First-principles data

DFT (r2SCAN) predicts that Ca2Au2Ge (C2/c) has an average Bader volume of Ca of 14.0 Å³, an average Bader volume of Au of 28.4 Å³ and an average Bader volume of Ge of 27.0 Å³.
DFT (r2SCAN) predicts that MgMnSn (Pnma) has an average Bader volume of Mg of 7.5 Å³, an average Bader volume of Mn of 17.6 Å³ and an average Bader volume of Sn of 38.8 Å³.
r2SCAN+rVV10 gives C8H11FeO5 (P2_1/m) an average Bader volume of Fe of 7.5 Å³, an average Bader volume of H of 6.3 Å³, an average Bader volume of C of 7.1 Å³ and an average Bader volume of O of 14.9 Å³.
r2SCAN+U predicts that FeP2TeO8 (P-1) has an average Bader volume of Fe of 12.2 Å³, an average Bader volume of P of 2.9 Å³, an average Bader volume of Te of 16.1 Å³ and an average Bader volume of O of 16.3 Å³.
DFT (r2SCAN) predicts that Ti3FeCu2Al3 (P-62m) has an average Bader volume of Ti of 11.0 Å³, an average Bader volume of Fe of 18.6 Å³, an average Bader volume of Cu of 19.1 Å³ and an average Bader volume of Al of 13.2 Å³.
DFT (r2SCAN) gives CaSc4Se5 (C2/m) an average Bader volume of Ca of 12.9 Å³, an average Bader volume of Sc of 11.8 Å³ and an average Bader volume of Se of 30.7 Å³.
DFT (r2SCAN) predicts that BaMgGa2Si (Imm2) has an average Bader volume of Ba of 26.6 Å³, an average Bader volume of Mg of 7.5 Å³, an average Bader volume of Ga of 25.3 Å³ and an average Bader volume of Si of 30.3 Å³.
DFT (r2SCAN) predicts that CdPdF4 (I4/mcm) has an average Bader volume of Cd of 13.6 Å³, an average Bader volume of Pd of 16.2 Å³ and an average Bader volume of F of 12.2 Å³.